MgCs<sub>2</sub>P<sub>2</sub>S<sub>6</sub> (P2<sub>1</sub>/c)
functional: r2SCAN+rVV10
cell volume V (Z = 2): 592.9 Å³
volume per atom: 26.95 Å³

As2SeTe2 (R-3m)
functional: PBE+D3(BJ)
cell volume V (hexagonal axes, 15 atoms): 382.4 Å³

VTa<sub>2</sub>O<sub>6</sub> (P4<sub>2</sub>/mnm)
functional: PBEsol
remark: not the ground state
cell volume V: 203.9 Å³
number of atoms in the cell: 18

Ga<sub>3</sub>PdSr<sub>2</sub> (P-6m2)
functional: MS-PBEl
cell volume V: 154.6 Å³
number of atoms in the cell: 6

Ga<sub>2</sub>CuLiSe<sub>3</sub>S (P1)
functional: HSEsol
cell volume V (8 atoms): 168.7 Å³
volume per atom: 21.09 Å³

InPd<sub>2</sub>Np<sub>2</sub> (P4/mbm)
functional: CHGNet 0.3.0 (machine-learned potential)
remark: not the ground state; doubtful: it relaxed to a cell whose proportions differ from the given one's by over 8%
cell volume V (10 atoms): 226.9 Å³
volume per atom: 22.69 Å³

Cs2Ag2ZrTe4 (C222)
functional: r2SCAN+rVV10
cell volume V (18 atoms): 651.6 Å³

BaCo2Ge (P63/mmc)
functional: PBEsol
cell volume V: 164.1 Å³
number of atoms in the cell: 8